DFT-r2SCAN run on orthorhombic Sr2Pd2Al (Fdd2, #43) finished: magnetic moment = 0.00 μB/formula unit
r2SCAN+rVV10 run on Sr2SnCl6 (Immm) finished: magnetic moment per formula unit = 0.00 μB
r2SCAN+rVV10 run on hexagonal Co2SbTe (P-6m2, #187) finished: net moment per formula unit = 2.6 μB
PBE+U run on PdCrO3 (C2/c) (remark: another spin order may be lower) finished: net magnetic moment per formula unit = 2.0 μB